{"formula": "AgRbTe", "sg": "No. 194", "xc": "r²SCAN+rVV10", "lattice vibrational free energy at 50 K [meV per atom]": 13, "lattice vibrational free energy at 100 K [meV per atom]": 4, "lattice vibrational free energy at 200 K [meV per atom]": -31, "lattice vibrational free energy at 298 K [meV per atom]": -77, "lattice vibrational free energy at 600 K [meV per atom]": -265, "lattice vibrational free energy at 1000 K [meV per atom]": -574}
{"formula": "TiCuSn", "sg": "P63mc", "xc": "r²SCAN", "lattice vibrational free energy at 50 K [meV per atom]": 29, "lattice vibrational free energy at 100 K [meV per atom]": 25, "lattice vibrational free energy at 200 K [meV per atom]": 6, "lattice vibrational free energy at 298 K [meV per atom]": -25, "lattice vibrational free energy at 600 K [meV per atom]": -162, "lattice vibrational free energy at 1000 K [meV per atom]": -402}
{"formula": "Y2In", "sg": "P63/mmc", "xc": "r²SCAN", "lattice vibrational free energy at 50 K [meV per atom]": 19, "lattice vibrational free energy at 100 K [meV per atom]": 12, "lattice vibrational free energy at 200 K [meV per atom]": -15, "lattice vibrational free energy at 298 K [meV per atom]": -55, "lattice vibrational free energy at 600 K [meV per atom]": -220, "lattice vibrational free energy at 1000 K [meV per atom]": -499}
{"formula": "MnKAs", "sg": "No. 129", "xc": "r²SCAN+rVV10", "lattice vibrational free energy at 50 K [meV per atom]": 26, "lattice vibrational free energy at 100 K [meV per atom]": 22, "lattice vibrational free energy at 200 K [meV per atom]": 1, "lattice vibrational free energy at 298 K [meV per atom]": -31, "lattice vibrational free energy at 600 K [meV per atom]": -173, "lattice vibrational free energy at 1000 K [meV per atom]": -422}
{"formula": "SrTi4As6O24", "sg": "No. 148", "xc": "r²SCAN", "lattice vibrational free energy at 50 K [meV per atom]": 76, "lattice vibrational free energy at 100 K [meV per atom]": 75, "lattice vibrational free energy at 200 K [meV per atom]": 65, "lattice vibrational free energy at 298 K [meV per atom]": 49, "lattice vibrational free energy at 600 K [meV per atom]": -34, "lattice vibrational free energy at 1000 K [meV per atom]": -198}
{"formula": "AlGa2InO6", "sg": "No. 15", "xc": "r²SCAN", "lattice vibrational free energy at 50 K [meV per atom]": 74, "lattice vibrational free energy at 100 K [meV per atom]": 73, "lattice vibrational free energy at 200 K [meV per atom]": 66, "lattice vibrational free energy at 298 K [meV per atom]": 52, "lattice vibrational free energy at 600 K [meV per atom]": -24, "lattice vibrational free energy at 1000 K [meV per atom]": -181}
{"formula": "monocalcium ferrite (CaFe2O4)", "sg": "No. 62", "xc": "r²SCAN+U", "lattice vibrational free energy at 50 K [meV per atom]": 64, "lattice vibrational free energy at 100 K [meV per atom]": 63, "lattice vibrational free energy at 200 K [meV per atom]": 56, "lattice vibrational free energy at 298 K [meV per atom]": 41, "lattice vibrational free energy at 600 K [meV per atom]": -40, "lattice vibrational free energy at 1000 K [meV per atom]": -204}
{"formula": "Hf3CrSe8", "sg": "No. 166", "xc": "r²SCAN+rVV10", "lattice vibrational free energy at 50 K [meV per atom]": 26, "lattice vibrational free energy at 100 K [meV per atom]": 21, "lattice vibrational free energy at 200 K [meV per atom]": -2, "lattice vibrational free energy at 298 K [meV per atom]": -35, "lattice vibrational free energy at 600 K [meV per atom]": -182, "lattice vibrational free energy at 1000 K [meV per atom]": -437}
{"formula": "dipotassium tetrachloroplatinate (K2PtCl4)", "sg": "No. 123", "xc": "r²SCAN+rVV10", "lattice vibrational free energy at 50 K [meV per atom]": 28, "lattice vibrational free energy at 100 K [meV per atom]": 22, "lattice vibrational free energy at 200 K [meV per atom]": -1, "lattice vibrational free energy at 298 K [meV per atom]": -35, "lattice vibrational free energy at 600 K [meV per atom]": -182, "lattice vibrational free energy at 1000 K [meV per atom]": -437}
{"formula": "Tl2PtCl6", "sg": "Fm-3m", "xc": "r²SCAN+rVV10", "lattice vibrational free energy at 50 K [meV per atom]": 26, "lattice vibrational free energy at 100 K [meV per atom]": 18, "lattice vibrational free energy at 200 K [meV per atom]": -9, "lattice vibrational free energy at 298 K [meV per atom]": -47, "lattice vibrational free energy at 600 K [meV per atom]": -207, "lattice vibrational free energy at 1000 K [meV per atom]": -479}
{"formula": "spinel ZnY2S4", "xc": "r²SCAN", "lattice vibrational free energy at 50 K [meV per atom]": 36, "lattice vibrational free energy at 100 K [meV per atom]": 33, "lattice vibrational free energy at 200 K [meV per atom]": 16, "lattice vibrational free energy at 298 K [meV per atom]": -10, "lattice vibrational free energy at 600 K [meV per atom]": -134, "lattice vibrational free energy at 1000 K [meV per atom]": -357}
{"formula": "SmCsSiS4", "sg": "No. 19", "xc": "r²SCAN+rVV10", "lattice vibrational free energy at 50 K [meV per atom]": 40, "lattice vibrational free energy at 100 K [meV per atom]": 35, "lattice vibrational free energy at 200 K [meV per atom]": 16, "lattice vibrational free energy at 298 K [meV per atom]": -13, "lattice vibrational free energy at 600 K [meV per atom]": -142, "lattice vibrational free energy at 1000 K [meV per atom]": -372}
{"formula": "PtCa4O6", "sg": "No. 167", "xc": "r²SCAN", "lattice vibrational free energy at 50 K [meV per atom]": 59, "lattice vibrational free energy at 100 K [meV per atom]": 57, "lattice vibrational free energy at 200 K [meV per atom]": 48, "lattice vibrational free energy at 298 K [meV per atom]": 31, "lattice vibrational free energy at 600 K [meV per atom]": -61, "lattice vibrational free energy at 1000 K [meV per atom]": -238}
{"formula": "Fe4CoZnO8", "sg": "No. 216", "xc": "r²SCAN+U", "lattice vibrational free energy at 50 K [meV per atom]": 66, "lattice vibrational free energy at 100 K [meV per atom]": 65, "lattice vibrational free energy at 200 K [meV per atom]": 57, "lattice vibrational free energy at 298 K [meV per atom]": 42, "lattice vibrational free energy at 600 K [meV per atom]": -40, "lattice vibrational free energy at 1000 K [meV per atom]": -204}
{"formula": "Mg3Al2N4", "sg": "C2/c", "xc": "r²SCAN", "lattice vibrational free energy at 50 K [meV per atom]": 81, "lattice vibrational free energy at 100 K [meV per atom]": 81, "lattice vibrational free energy at 200 K [meV per atom]": 76, "lattice vibrational free energy at 298 K [meV per atom]": 65, "lattice vibrational free energy at 600 K [meV per atom]": -2, "lattice vibrational free energy at 1000 K [meV per atom]": -144}
{"formula": "scacchite (MnCl2)", "sg": "R-3m", "xc": "r²SCAN+U+rVV10", "lattice vibrational free energy at 50 K [meV per atom]": 31, "lattice vibrational free energy at 100 K [meV per atom]": 27, "lattice vibrational free energy at 200 K [meV per atom]": 8, "lattice vibrational free energy at 298 K [meV per atom]": -22, "lattice vibrational free energy at 600 K [meV per atom]": -156, "lattice vibrational free energy at 1000 K [meV per atom]": -393}
{"formula": "MgAgF3", "sg": "No. 62", "xc": "r²SCAN", "lattice vibrational free energy at 50 K [meV per atom]": 46, "lattice vibrational free energy at 100 K [meV per atom]": 42, "lattice vibrational free energy at 200 K [meV per atom]": 28, "lattice vibrational free energy at 298 K [meV per atom]": 3, "lattice vibrational free energy at 600 K [meV per atom]": -111, "lattice vibrational free energy at 1000 K [meV per atom]": -320}
{"formula": "Be2Ge2As3P", "sg": "No. 5", "xc": "r²SCAN", "lattice vibrational free energy at 50 K [meV per atom]": 52, "lattice vibrational free energy at 100 K [meV per atom]": 50, "lattice vibrational free energy at 200 K [meV per atom]": 38, "lattice vibrational free energy at 298 K [meV per atom]": 17, "lattice vibrational free energy at 600 K [meV per atom]": -86, "lattice vibrational free energy at 1000 K [meV per atom]": -279}
{"formula": "K6O2IBr", "sg": "No. 123", "xc": "r²SCAN+rVV10", "lattice vibrational free energy at 50 K [meV per atom]": 23, "lattice vibrational free energy at 100 K [meV per atom]": 16, "lattice vibrational free energy at 200 K [meV per atom]": -12, "lattice vibrational free energy at 298 K [meV per atom]": -51, "lattice vibrational free energy at 600 K [meV per atom]": -213, "lattice vibrational free energy at 1000 K [meV per atom]": -489}
{"formula": "diarsenic triselenide (As2Se3)", "sg": "No. 12", "xc": "r²SCAN+rVV10", "lattice vibrational free energy at 50 K [meV per atom]": 24, "lattice vibrational free energy at 100 K [meV per atom]": 18, "lattice vibrational free energy at 200 K [meV per atom]": -6, "lattice vibrational free energy at 298 K [meV per atom]": -42, "lattice vibrational free energy at 600 K [meV per atom]": -196, "lattice vibrational free energy at 1000 K [meV per atom]": -460}
{"formula": "Na3CoN6O12", "sg": "No. 148", "xc": "r²SCAN+U", "lattice vibrational free energy at 50 K [meV per atom]": 96, "lattice vibrational free energy at 100 K [meV per atom]": 94, "lattice vibrational free energy at 200 K [meV per atom]": 83, "lattice vibrational free energy at 298 K [meV per atom]": 66, "lattice vibrational free energy at 600 K [meV per atom]": -19, "lattice vibrational free energy at 1000 K [meV per atom]": -182}
{"formula": "Ru3Sr4O10", "sg": "No. 64", "xc": "r²SCAN", "lattice vibrational free energy at 50 K [meV per atom]": 55, "lattice vibrational free energy at 100 K [meV per atom]": 53, "lattice vibrational free energy at 200 K [meV per atom]": 42, "lattice vibrational free energy at 298 K [meV per atom]": 22, "lattice vibrational free energy at 600 K [meV per atom]": -77, "lattice vibrational free energy at 1000 K [meV per atom]": -265}
{"formula": "GaPSeS3", "sg": "No. 1", "xc": "r²SCAN", "lattice vibrational free energy at 50 K [meV per atom]": 45, "lattice vibrational free energy at 100 K [meV per atom]": 42, "lattice vibrational free energy at 200 K [meV per atom]": 26, "lattice vibrational free energy at 600 K [meV per atom]": -117, "lattice vibrational free energy at 1000 K [meV per atom]": -330}
{"formula": "A-type dipraseodymium trioxide", "xc": "r²SCAN", "lattice vibrational free energy at 50 K [meV per atom]": 51, "lattice vibrational free energy at 100 K [meV per atom]": 49, "lattice vibrational free energy at 200 K [meV per atom]": 36, "lattice vibrational free energy at 298 K [meV per atom]": 15, "lattice vibrational free energy at 600 K [meV per atom]": -90, "lattice vibrational free energy at 1000 K [meV per atom]": -285}